We ran r²SCAN+rVV10 on C11H8Cl2N2OZn (C2/c) and found that its band-gap shift per unit pressure is -105 meV/GPa, its calculated slope of Eg versus the natural logarithm of volume is 1.38 eV, its calculated volume deformation potential of the minimum direct band gap is 1.38 eV and its bulk modulus B is 13.1 GPa.
When monoclinic La1 O9 P3 (Cc, No. 9) is calculated with DFT-r2SCAN, the band-gap shift per unit pressure is 111 meV/GPa, the calculated slope of Eg versus the natural logarithm of volume is -2.65 eV, the calculated volume deformation potential of the minimum direct band gap is -2.94 eV and the bulk modulus B is 24.0 GPa.
When orthorhombic Lu2 O5 Zr1 (Cmcm, No. 63) is calculated with DFT-r2SCAN, the band-gap shift per unit pressure is 5.0 meV/GPa, the calculated slope of Eg versus the natural logarithm of volume is -0.80 eV, the calculated volume deformation potential of the minimum direct band gap is -1.00 eV and the bulk modulus B is 159 GPa.
We ran DFT-r2SCAN on tetragonal Bi1 F11 Pd2 (I4/mcm, No. 140) and found that its band-gap shift per unit pressure is 10.0 meV/GPa, its calculated slope of Eg versus the natural logarithm of volume is -0.85 eV, its calculated volume deformation potential of the minimum direct band gap is -1.36 eV and its bulk modulus B is 85.4 GPa.
When ZnAl2Te4 (I-4) is calculated with r²SCAN+rVV10, the band-gap shift per unit pressure is -82.5 meV/GPa, the calculated slope of Eg versus the natural logarithm of volume is 3.07 eV and the bulk modulus B is 37.2 GPa.
When triclinic K3NS2O6·H2O (P-1, No. 2) is calculated with DFT-r2SCAN, the band-gap shift per unit pressure is 190 meV/GPa, the calculated slope of Eg versus the natural logarithm of volume is -4.98 eV, the calculated volume deformation potential of the minimum direct band gap is -5.32 eV and the bulk modulus B is 26.2 GPa.
We ran DFT-r2SCAN on monoclinic O7 P2 Rb2 Sr1 (C2/c, No. 15) and found that its band-gap shift per unit pressure is 90.3 meV/GPa, its calculated slope of Eg versus the natural logarithm of volume is -4.15 eV, its calculated volume deformation potential of the minimum direct band gap is -4.15 eV and its bulk modulus B is 46.0 GPa.
We ran r²SCAN+U on MgMn2F6 (P42/mnm) and found that its band-gap shift per unit pressure is -12.4 meV/GPa, its calculated slope of Eg versus the natural logarithm of volume is 1.21 eV, its calculated volume deformation potential of the minimum direct band gap is -0.59 eV, its logarithmic volume derivative of the magnetic moment is 0.04 and its bulk modulus B is 97.5 GPa.
We ran r²SCAN+rVV10 on trigonal As2 Na2 Th1 (P-3m1, No. 164) and found that its band-gap shift per unit pressure is 5.1 meV/GPa, its calculated slope of Eg versus the natural logarithm of volume is -0.24 eV, its calculated volume deformation potential of the minimum direct band gap is -0.11 eV and its bulk modulus B is 47.8 GPa.
We ran DFT-r2SCAN on orthorhombic Ba1 Cu1 S2 Sc1 Se1 (Cmcm, No. 63) and found that its band-gap shift per unit pressure is -4.9 meV/GPa, its calculated slope of Eg versus the natural logarithm of volume is 0.28 eV, its calculated volume deformation potential of the minimum direct band gap is -0.33 eV and its bulk modulus B is 57.2 GPa.
When monoclinic ordered Sb2Se1.5S1.5 (P21/m, No. 11) is calculated with r²SCAN+rVV10, the band-gap shift per unit pressure is -25.5 meV/GPa, the calculated slope of Eg versus the natural logarithm of volume is 0.62 eV, the calculated volume deformation potential of the minimum direct band gap is 0.52 eV and the bulk modulus B is 24.2 GPa.
When α-Li4Zn(PO4)2 is calculated with DFT-r2SCAN, the band-gap shift per unit pressure is 56.2 meV/GPa, the calculated slope of Eg versus the natural logarithm of volume is -3.66 eV, the calculated volume deformation potential of the minimum direct band gap is -3.66 eV and the bulk modulus B is 65.2 GPa.